Computed values

Task: estimate the PBEsol result for CaInGeH (space group P3m1).
Answer: cell volume V (4 atoms) 78.17 Å³

Q: What does PET-MAD-S 1.6 (machine-learned potential) give for Ra2YMoO6 (space group Fm-3m)?
A: The cell volume V (Z = 4) is 614.3 Å³ and the volume per atom is 15.36 Å³.

Task: estimate the rigid-ion Morse (force field) result for scandium aluminate (space group R3c).
Answer: cell volume V (hexagonal axes, 30 atoms) 301.2 Å³ and volume per atom 10.04 Å³

Task: estimate the SCAN result for Ta4NbVN6 (space group P3).
Answer: cell volume V (Z = 1) 131.6 Å³

Q: What does r2SCAN+rVV10 give for SrSn4Te6 (strontium tin telluride) (space group P1)?
A: The cell volume V (Z = 1) is 383.1 Å³.

Task: estimate the r²SCAN result for TiNbO4 (space group I-4m2).
Answer: cell volume V 148.8 Å³ and number of atoms in the cell 12

Q: What does r²SCAN give for Na2LaRuO6 (space group I4/mmm)?
A: The cell volume V (20 atoms) is 298.2 Å³.

Task: estimate the vdW-DF-cx result for MgZnSSe (space group P3m1).
Answer: cell volume V (4 atoms) 93.61 Å³

Task: estimate the r²SCAN result for Ag3AlF8 (silver aluminum fluoride) (space group P1).
Answer: cell volume V 189.4 Å³ and number of formula units Z 1

Q: What does r2SCAN+rVV10 give for CsLaIn2Cl6 (space group R3)?
A: The cell volume V (hexagonal axes) is 1024 Å³, the number of formula units Z is 3 and the volume per atom is 34.14 Å³.

Task: estimate the r2SCAN+U result for Mg3MnFe4Mo4O16 (space group P2).
Answer: cell volume V 316.1 Å³ and number of atoms in the cell 28

Q: What does r²SCAN give for NpAsS (space group P4/nmm)?
A: The cell volume V is 128.2 Å³ and the number of atoms in the cell is 6.

Q: What does r²SCAN give for PbCu(OH)4 (space group P1)?
A: The cell volume V (Z = 1) is 109.4 Å³.

Task: estimate the PBEsol result for YBi3Cl12 (yttrium bismuth chloride) (space group Im-3m).
Answer: cell volume V 1216 Å³ and number of formula units Z 2

Q: What does LDA give for CuGaI4 (space group I-4)?
A: The cell volume V (12 atoms) is 392.3 Å³.

Task: estimate the HSE06 result for β-lithium antimonide.
Answer: cell volume V (16 atoms) 276.8 Å³

Q: What does r2SCAN+rVV10 give for CuCd3Br8 (copper cadmium bromide) (space group C2/m)?
A: The cell volume V is 667.2 Å³ and the number of atoms in the cell is 24.

Q: What does r²SCAN give for Tl4Al2SiTe2S5 (space group P-1)?
A: The cell volume V is 837.2 Å³, the number of formula units Z is 2 and the volume per atom is 29.90 Å³.

Q: What does r²SCAN give for B20 CoSi (space group P213)?
A: The cell volume V is 84.21 Å³, the number of atoms in the cell is 8 and the volume per atom is 10.53 Å³.

Q: What does rev-vdW-DF2 give for Sc3SiTe2 (space group Immm)?
A: The cell volume V (Z = 2) is 283.9 Å³.

Q: What does BEEF-vdW give for B2 ScCu?
A: The cell volume V is 35.00 Å³ and the number of formula units Z is 1.

Q: What does r²SCAN give for Sr2CrRuO8 (strontium chromium ruthenium oxide) (space group I-4m2)?
A: The cell volume V is 384.5 Å³ and the number of atoms in the cell is 24.

Q: What does BLYP give for LiNiP (space group P4/nmm)?
A: The cell volume V (6 atoms) is 86.18 Å³.

Q: What does PET-OMat-S (machine-learned potential) give for Au3Cd2 intermetallic (space group C2/m)?
A: The cell volume V is 190.7 Å³ and the number of atoms in the cell is 10.

Task: estimate the PBEsol result for Sr4Sb2O (space group I4mm).
Answer: cell volume V (Z = 2) 418.3 Å³

Q: What does PBEsol give for MgZnPbSnS4 (space group P2/m)?
A: The cell volume V (Z = 1) is 164.7 Å³.

Q: What does PBEsol give for LiZnAsO4 (space group I-4)?
A: The cell volume V is 179.8 Å³, the number of formula units Z is 2 and the volume per atom is 12.84 Å³.

Q: What does r2SCAN+rVV10 give for K3GePo3 (space group C2/c)?
A: The cell volume V is 2170 Å³, the number of atoms in the cell is 56 and the volume per atom is 38.75 Å³.

Q: What does r²SCAN give for InGaNAs (space group R3m)?
A: The cell volume V (hexagonal axes, Z = 3) is 229.2 Å³ and the volume per atom is 19.10 Å³.

Task: estimate the EAM (force field) result for WFePt2 intermetallic (space group P4/mmm).
Answer: cell volume V (4 atoms) 58.68 Å³

Q: What does r2SCAN+rVV10 give for wurtzite gallium(III) arsenide?
A: The cell volume V is 90.00 Å³ and the number of formula units Z is 2.

Q: What does PBEsol give for W (space group Im-3m)?
A: The cell volume V (2 atoms) is 31.44 Å³ and the volume per atom is 15.72 Å³.